With PET-OMAD-S (machine-learned potential), we obtain for full-Heusler HfNi2Sn (space group Fm-3m) a volume of the conventional unit cell of 238.5 Å³ and a number of formula units Z of 4.
Calculations on S4 Sb1 Sc5 (space group Immm) with DFT (r2SCAN) yield a unit cell volume (20 atoms) of 385.0 Å³.